DFT results

compound; space group; method; result
Au9Pt2Ni; C2/m, No. 12; PET-OMat-S (machine-learned potential); "cell volume V 406.6 Å³; number of atoms in the cell 24; volume per atom 16.94 Å³"
ZnCdSe2; Cm; LDA+U; "conventional cell volume 383.2 Å³; number of formula units Z 4; volume per atom 23.95 Å³"
Mg4H29B7; Cm, No. 8; r2SCAN meta-GGA; conventional cell volume (80 atoms) 1201 Å³
In4ZnAs4S; R3m, No. 160; GAM; "unit cell volume (hexagonal axes) 875.0 Å³; number of atoms in the cell 30; volume per atom 29.17 Å³"